First-principles data

Task: estimate the r2SCAN+rVV10 result for the strontium yttrium telluride Sr4YTe5 (#87).
Answer: field gradient Vzz (Sr) 1.50 ×10²¹ V/m², field gradient's asymmetry (Sr) 0.15, quadrupole coupling size (Sr) 11.1 MHz, highest NQR line (Sr) 1.84 MHz, field gradient Vzz (Y) 4.10 ×10²¹ V/m² and field gradient's asymmetry (Y) 0.00

Task: estimate the r2SCAN result for tetragonal diplatinum silicide.
Answer: field gradient Vzz (Si) -0.80 ×10²¹ V/m² and field gradient's asymmetry (Si) 0.00

Q: What does r2SCAN+U give for the manganese platinum fluoride MnPtF6 (#148)?
A: The field gradient Vzz (Mn) is -1.05 ×10²¹ V/m², the field gradient's asymmetry (Mn) is 0.00, the quadrupole coupling size (Mn) is 8.35 MHz, the highest NQR line (Mn) is 2.50 MHz, the field gradient Vzz (F) is 22.0 ×10²¹ V/m² and the field gradient's asymmetry (F) is 0.15.

Q: What does r2SCAN give for double perovskite La2MgGeO6?
A: The field gradient Vzz (La) is 7.63 ×10²¹ V/m², the field gradient's asymmetry (La) is 0.00, the quadrupole coupling size (La) is 38.0 MHz, the highest NQR line (La) is 8.14 MHz, the field gradient Vzz (Mg) is 0.28 ×10²¹ V/m² and the field gradient's asymmetry (Mg) is 0.00.

Task: estimate the r2SCAN result for Sr4NF5 (#71).
Answer: field gradient Vzz (N) 1.66 ×10²¹ V/m², field gradient's asymmetry (N) 0.32, quadrupole coupling size (N) 0.821 MHz and highest NQR line (N) 0.681 MHz

Task: estimate the r2SCAN+rVV10 result for argentic fluoride (#60).
Answer: field gradient Vzz (Ag) -15.0 ×10²¹ V/m² and field gradient's asymmetry (Ag) 0.18

Q: What does r2SCAN give for the V-Al compound V4Al41 (#216)?
A: The field gradient Vzz (V) is -2.47 ×10²¹ V/m², the field gradient's asymmetry (V) is 0.00, the quadrupole coupling size (V) is 3.10 MHz and the highest NQR line (V) is 0.664 MHz.

Q: What does r2SCAN give for Re3Se4Br (#14)?
A: The field gradient Vzz (Br) is 38.1 ×10²¹ V/m², the field gradient's asymmetry (Br) is 0.76, the quadrupole coupling size (Br) is 284 MHz and the highest NQR line (Br) is 155 MHz.